We ran GGA-PBEsol on L21 MnCo2Si ((001) in-plane biaxial strain of -1.6%) and found that its density ρ is 7.869 g cm⁻³, its average nearest-neighbor distance is 2.397 Å, its minimum first-shell distance around Si is 2.397 Å, its distance from silicon to the furthest atom in its first coordination sphere is 2.397 Å and its strain perpendicular to the (001) plane is 1.904 %.
We ran r²SCAN on tetragonal Mg12ZnGa3 (space group P4/mmm, tetragonal) (remark: metallic, and in good metals electrons carry most of the heat) and found that its bulk modulus divided by modulus of rigidity is 1.82, its longitudinal sound velocity is 5.27 km s⁻¹, its vt is 2.97 km s⁻¹, its average sound velocity is 3.30 km s⁻¹, its Debye temperature is 362 K and its κL,min is 0.85 W m⁻¹ K⁻¹.
When trigonal Rb3Er(PO4)2 (space group P-3m1, trigonal) is calculated with r²SCAN, the average Rb Bader charge is 0.88 e, the average Er Bader charge is 2.31 e, the average P Bader charge is 3.86 e and the average O Bader charge is -1.58 e.
When monoclinic BiAlPAs (space group Cc, monoclinic) is calculated with GGA-PBEsol, the average Bi-site bond length (4 nearest neighbors) is 2.813 Å.